Calculated properties

r2SCAN meta-GGA predicts that YCdSn (P4/nmm) has a mass per unit volume of 6.99 g/cc, an atomization energy per atom of 3.35 eV atom⁻¹ and an electronic DOS g(EF) of 0.457 per eV per atom.

DFT (PBE) predicts that Ta2OsIrSi2 (Pmn21) has a mass per unit volume of 14.79 g/cc, an energy above the lowest-energy combination of other phases of 1 meV/atom, an atomization energy per atom of 7.54 eV atom⁻¹ and an electronic DOS g(EF) of 0.59 per eV per atom.

r2SCAN meta-GGA predicts that Ba2La2MgW2O12 (R-3) has a mass per unit volume of 7.37 g/cc, an energy above the lowest-energy combination of other phases of 1 meV/atom and an atomization energy per atom of 6.49 eV atom⁻¹.

r2SCAN+rVV10 gives RbMgPO4 (R-3) a mass per unit volume of 3.41 g/cc, an energy above the lowest-energy combination of other phases of 8 meV/atom and an atomization energy per atom of 5.25 eV atom⁻¹.

r2SCAN meta-GGA gives Ga6P7H3 (P1) a mass per unit volume of 3.65 g/cc, an energy above the lowest-energy combination of other phases of 32 meV/atom and an atomization energy per atom of 3.35 eV atom⁻¹.

r2SCAN meta-GGA gives Ba2CdUO6 (Fm-3m) a mass per unit volume of 7.40 g/cc and an atomization energy per atom of 5.72 eV atom⁻¹.

r2SCAN meta-GGA gives CsHgClF2 (I4/mcm) a mass per unit volume of 5.73 g/cc, an energy above the lowest-energy combination of other phases of 66 meV/atom and an atomization energy per atom of 2.72 eV atom⁻¹.

DFT (PBEsol) predicts that La3YS4 (Pm-3m) has a mass per unit volume of 5.598 g/cc, an avg. NN distance rNN of 2.864 Å, a unit-cell parameter a of 5.729 Å, an avg. distance from La to its 6 NNs of 2.864 Å and an avg. distance from Y to its 6 NNs of 2.864 Å.

DFT (PBEsol) predicts that YLu3O6 (R3) has a mass per unit volume of 8.175 g/cc, an avg. NN distance rNN of 2.189 Å, a unit-cell parameter a of 5.708 Å, a lattice constant c of 15.33 Å and an avg. distance from Lu to its 6 NNs of 2.234 Å.

r2SCAN meta-GGA gives ScNi4Hg (F-43m) a mass per unit volume of 10.05 g/cc, an energy above the lowest-energy combination of other phases of -46 meV/atom, an atomization energy per atom of 4.17 eV atom⁻¹ and an electronic DOS g(EF) of 0.61 per eV per atom.

r2SCAN+U predicts that KScV3O5 (Pm) has a mass per unit volume of 4.59 g/cc.

optB86b-vdW predicts that IrF4 (Fdd2) has a mass per unit volume of 6.98 g/cc, an energy above the lowest-energy combination of other phases of -5 meV/atom and an electronic DOS g(EF) of 0.61 per eV per atom.